[r²SCAN+rVV10] Ba2LaPt [Amm2]: unit cell volume (8 atoms) = 341.0 Å³
[r²SCAN] PtTiGeSi [P4mm]: unit cell volume (Z = 1) = 61.27 Å³
[r²SCAN] Ba5Ac2Nb16O40 [P2/m]: volume of the unit cell (63 atoms) = 868.1 Å³, volume per atom = 13.78 Å³
[r²SCAN] SrNi4Ga2 [P42/mnm]: unit cell volume (Z = 2) = 206.9 Å³
[HSE06] Pb4S3Te [C2/m]: cell volume V = 454.3 Å³, number of formula units Z = 2, volume per atom = 28.40 Å³
[HSE06] BiCsSe2 [R-3m]: conventional cell volume (hexagonal axes, Z = 3) = 409.3 Å³, volume per atom = 34.11 Å³
[r²SCAN] Ta2Nb3V2B4C4 [Immm]: unit-cell volume = 307.2 Å³, number of atoms in the cell = 30
[r²SCAN] PdAuSn2 [P-3m1]: conventional cell volume (4 atoms) = 85.24 Å³
[PBEsol] ZrSn [Cmcm]: unit cell volume (8 atoms) = 179.1 Å³
[r²SCAN] YAlN2 [P3m1]: unit cell volume = 57.00 Å³, number of formula units Z = 1
[HSEsol] Mg2AuScO4 [P-3m1]: unit cell volume = 100.0 Å³, number of formula units Z = 1, volume per atom = 12.50 Å³
[r²SCAN] iron monoboride (FeB) [I41/amd]: unit cell volume = 130.2 Å³, number of atoms in the cell = 16, volume per atom = 8.140 Å³
[PBEsol] TiFeCoIn [F-43m]: volume of the conventional unit cell = 212.8 Å³, number of formula units Z = 4, volume per atom = 13.30 Å³
[PET-OMat-S (machine-learned potential)] ZrV2C3 [I4/mmm]: cell volume V = 125.9 Å³, number of formula units Z = 2
[PET-OMat-S (machine-learned potential)] Ca2PdPtGe6 [Amm2]: volume of the conventional unit cell = 408.7 Å³, number of formula units Z = 2
[MACE-MPA-0 (machine-learned potential)] DyNbS4 [I-4m2]: unit cell volume (Z = 2) = 311.7 Å³